Within HSE06, Ge_Si in amorphous N₀.₅₇₁₄Si₀.₄₂₈₆ (mean over sites) (remark: this method missed its lab check in oxides; a learned potential made the glass; only 3 of 6 sites gave a value) is found to have a vertical level above valence band (charge +1 to 0) of 1.18 eV and a vertical level below conduction band (charge +1 to 0) of 2.98 eV.
Within HSE06, P_O in amorphous Zr₀.₁₈₁₈Al₀.₁₈₁₈O₀.₆₃₆₄ (mean over sites) (remark: this method missed its lab check; a learned potential made the glass) is found to have a vertical level above valence band (charge 0 to +1) of 1.74 eV, a vertical level below conduction band (charge 0 to +1) of 3.53 eV, a vertical level above valence band (charge 0 to -1) of 4.44 eV, a vertical level below conduction band (charge 0 to -1) of 0.83 eV, a vertical level above valence band (charge -1 to 0) of 1.74 eV and a vertical level below conduction band (charge -1 to 0) of 3.54 eV.
Agᵢ in amorphous Nb₀.₂₈₅₇O₀.₇₁₄₃ (mean over sites) was studied in HSE06 (remark: this method missed its lab check; a learned potential made the glass; only 3 of 6 sites gave a value; often inside a band), where its vertical level above valence band (charge +2 to +3) equals -0.08 eV and its vertical level below conduction band (charge +2 to +3) equals 4.35 eV.
N_O in amorphous Sn₀.₃₃₃₃O₀.₆₆₆₇ (mean over sites) was studied in HSE06 (remark: this method missed its lab check; a learned potential made the glass; only 2 of 6 sites gave a value), where its vertical level above valence band (charge 0 to +1) equals -0.10 eV and its vertical level below conduction band (charge 0 to +1) equals 2.39 eV.
Within HSE06, Bi_Ge in amorphous Ge₀.₃₃₃₃O₀.₆₆₆₇ (mean over sites) (remark: this method missed its lab check; a learned potential made the glass) is found to have a vertical level above valence band (charge -1 to 0) of 1.48 eV and a vertical level below conduction band (charge -1 to 0) of 3.75 eV.
Ga_Y in amorphous Y₀.₄O₀.₆ (mean over sites) was studied in HSE06 (remark: this method missed its lab check; a learned potential made the glass), where its vertical level above valence band (charge -1 to 0) equals 2.00 eV, its vertical level below conduction band (charge -1 to 0) equals 3.20 eV, its vertical level above valence band (charge -1 to -2) equals 4.85 eV, its vertical level below conduction band (charge -1 to -2) equals 0.34 eV, its vertical level above valence band (charge -2 to -1) equals 1.92 eV and its vertical level below conduction band (charge -2 to -1) equals 3.28 eV.
Cuᵢ in amorphous Sr₀.₂Ti₀.₂O₀.₆ (mean over sites) was studied in HSE06 (remark: this method missed its lab check; a learned potential made the glass), where its vertical level above valence band (charge +3 to +2) equals 2.01 eV, its vertical level below conduction band (charge +3 to +2) equals 2.79 eV, its vertical level above valence band (charge +2 to +1) equals 3.50 eV, its vertical level below conduction band (charge +2 to +1) equals 1.30 eV, its vertical level above valence band (charge +1 to +2) equals 0.50 eV and its vertical level below conduction band (charge +1 to +2) equals 4.31 eV.
Within HSE06, Sb on Hf's site in amorphous HfAl2O5 (mean over sites) (remark: this method missed its lab check; a learned potential made the glass) is found to have a vertical level above valence band (charge -1 to 0) of 1.08 eV and a vertical level below conduction band (charge -1 to 0) of 4.65 eV.
Within HSE06, vanadium replacing lanthanum in amorphous La₀.₄O₀.₆ (mean over sites) (remark: this method missed its lab check; a learned potential made the glass) is found to have a vertical level above valence band (charge +2 to +1) of 3.85 eV, a vertical level below conduction band (charge +2 to +1) of 0.91 eV, a vertical level above valence band (charge +1 to +2) of 1.17 eV, a vertical level below conduction band (charge +1 to +2) of 3.59 eV, a vertical level above valence band (charge +1 to 0) of 4.48 eV and a vertical level below conduction band (charge +1 to 0) of 0.30 eV.
Pt_Si in amorphous Si₀.₄N₀.₄O₀.₂ (mean over sites) was studied in HSE06 (remark: this method missed its lab check in oxides; a learned potential made the glass; only 3 of 6 sites gave a value; often inside a band), where its vertical level above valence band (charge 0 to +1) equals -0.26 eV and its vertical level below conduction band (charge 0 to +1) equals 5.06 eV.
V_H in hydrogenated amorphous silicon, with 10% H (mean over sites) was studied in HSE06 (remark: this method missed its lab check in oxides; a learned potential made the glass; only 3 of 6 sites gave a value), where its vertical level above valence band (charge +1 to 0) equals 0.77 eV, its vertical level below conduction band (charge +1 to 0) equals 0.77 eV, its vertical level above valence band (charge 0 to +1) equals 0.28 eV and its vertical level below conduction band (charge 0 to +1) equals 1.25 eV.
Within HSE06, Li on Ga's site in amorphous Ga2O3 (mean over sites) (remark: this method missed its lab check; a learned potential made the glass) is found to have a vertical level above valence band (charge -1 to -2) of 3.26 eV and a vertical level below conduction band (charge -1 to -2) of 0.49 eV.